First-principles data

Calculations on MnKTe2 (I-4m2) with r2SCAN yield a volume of the unit cell of 269.1 Å³ and a number of atoms in the cell of 8.
With r2SCAN, we obtain for Sn2ZnHf9 (P4/mmm) a volume of the unit cell (12 atoms) of 250.9 Å³.